{"formula": "TaLi3Se2Te2", "sg": "#35", "xc": "DFT (r2SCAN)", "lowest zone-center optical phonon frequency (negative if imaginary) [cm⁻¹]": 40.80}
{"formula": "Sb6STe8", "sg": "Cm", "case": "neutral Te vacancy (site 5 of 5), 30-atom cell", "xc": "r2SCAN+D3(BJ)", "mean outward displacement of first-shell atoms from the defect site [Å]": -0.143, "largest atomic shift in the host crystal [Å]": 0.650}
{"formula": "Sb2SiS5", "sg": "#2", "xc": "r2SCAN+rVV10", "ρ [g/cm³]": 3.42, "cohesive energy (E_coh) [eV/atom]": 3.70}
{"formula": "RhTaSi", "sg": "#11", "xc": "DFT (r2SCAN)", "absorption cross section per unit volume of a small sphere in water from 400 to 700 nm [μm²/μm³]": 10, "absorption cross section per unit volume of a small sphere in water from 700 to 1350 nm [μm²/μm³]": 3.2}
{"formula": "ZrLa3Sb5", "sg": "#193", "xc": "r2SCAN+rVV10", "L* (CIELAB colour)": 75, "CIE 1976 a* coordinate": 1, "color parameter b*": 1, "chroma C*": 1}
{"formula": "Cu2HfS3", "sg": "P21/m", "xc": "optB88-vdW", "remark": "doubtful: the result may owe much to the strain of another method's geometry", "calculated band-gap energy [eV]": 0.5}
{"formula": "AuSb2H4F16", "sg": "#2", "xc": "r2SCAN+rVV10", "single-crystal elastic constant C24 [GPa]": 0.2, "single-crystal elastic constant C25 [GPa]": 2.0, "single-crystal elastic constant C26 [GPa]": -2.3, "single-crystal elastic constant C34 [GPa]": 0.6, "single-crystal elastic constant C35 [GPa]": 4.8, "single-crystal elastic constant C36 [GPa]": 1.2}
{"formula": "Ba7Pd4Au", "sg": "Cm", "xc": "DFT (r2SCAN)", "product of resistivity and electron mean free path along the least favourable axis [×10⁻¹⁶ Ω m²]": 52.1}